Computed values

Compound & Space group & Method & Remark & Result \\
\hline
LaFeRhGe$_{4}$ & Pnma, No. 62 & PBE & - & unit cell volume 497.0 Å³; number of atoms in the cell 28 \\
Nd$_{2}$Th$_{2}$Si$_{3}$S & P4/mmm, No. 123 & r²SCAN+rVV10 & - & volume of the unit cell 212.8 Å³; number of formula units Z 1 \\
MoGeO2 & R-3m & PBEsol & - & conventional cell volume (hexagonal axes, 12 atoms) 140.2 Å³; volume per atom 11.69 Å³ \\
SrMgAg$_{2}$In$_{2}$ & P$\bar{3}$m1, No. 164 & optB86b-vdW & - & unit-cell volume (6 atoms) 146.7 Å³ \\
NbMoGaC & P$\bar{3}$m1, No. 164 & r2SCAN & - & unit cell volume 110.6 Å³; number of formula units Z 2 \\
CoCO3 & R-3c & r2SCAN & - & unit-cell volume (hexagonal axes) 277.6 Å³; number of atoms in the cell 30 \\
B2 AuMg & Pm$\bar{3}$m, No. 221 & rVV10 & - & unit cell volume 36.62 Å³; number of atoms in the cell 2 \\
Mg$_{2}$Pt$_{9}$Au & P4/mmm, No. 123 & PBEsol & - & volume of the conventional unit cell 181.5 Å³; number of formula units Z 1 \\
Sc3Co2Ga9 & Immm & r2SCAN & - & unit-cell volume 440.7 Å³; number of formula units Z 2; volume per atom 15.74 Å³ \\
Cu$_{4}$Ni$_{2}$SiGeO$_{10}$ & Cm, No. 8 & PBEsol & doubtful & conventional cell volume 408.9 Å³; number of atoms in the cell 36 \\
Ba$_{2}$InSbP & P2$_{1}$/m, No. 11 & r2SCAN & - & unit cell volume (Z = 2) 364.2 Å³; volume per atom 36.42 Å³ \\
Ir$_{2}$CoPtGe$_{4}$Si$_{4}$ & P2/m, No. 10 & r2SCAN & - & unit cell volume (Z = 1) 189.0 Å³ \\
Ca2Al3Ga5 & Amm2 & PBEsol & - & unit cell volume 403.1 Å³; number of formula units Z 2 \\
RbSb & P212121 & r²SCAN+rVV10 & - & volume of the conventional unit cell (Z = 8) 669.8 Å³ \\
S & P3$_{2}$21, No. 154 & PBEsol+D3 & - & cell volume V 64.76 Å³; number of atoms in the cell 3 \\
Pt$_{9}$Al$_{2}$In & P$\bar{3}$m1, No. 164 & PET-OMat-S (machine-learned potential) & - & volume of the conventional unit cell 186.9 Å³; number of formula units Z 1; volume per atom 15.57 Å³ \\
α-Mg$_{3}$Bi$_{2}$ & - & PBE & - & unit cell volume (Z = 1) 142.6 Å³ \\
Bi$_{2}$FeO$_{5}$ & P$\bar{1}$, No. 2 & r²SCAN+U+rVV10 & - & unit cell volume 423.0 Å³; number of atoms in the cell 32; volume per atom 13.22 Å³ \\
KNS$_{3}$ & R3m, No. 160 & rev-vdW-DF2 & - & conventional cell volume (hexagonal axes) 344.8 Å³; number of formula units Z 3 \\
Si$_{2}$GeO$_{6}$ & C2, No. 5 & vdW-DF2 & - & unit-cell volume 237.9 Å³; number of formula units Z 2 \\
MgGe$_{14}$MoO$_{32}$ & Cmmm, No. 65 & r²SCAN+rVV10 & - & cell volume V (96 atoms) 906.2 Å³; volume per atom 9.440 Å³ \\
Ca$_{5}$Ge$_{3}$O$_{11}$ & P$\bar{1}$, No. 2 & r²SCANh & - & cell volume V (38 atoms) 516.4 Å³ \\
K$_{3}$MoF$_{6}$ & Fm$\bar{3}$m, No. 225 & r²SCAN+U & - & volume of the unit cell (40 atoms) 733.6 Å³ \\
ZrZn$_{15}$Sn$_{16}$Sb$_{16}$P$_{16}$ & P1, No. 1 & r²SCAN+rVV10 & - & unit cell volume (Z = 1) 1704 Å³ \\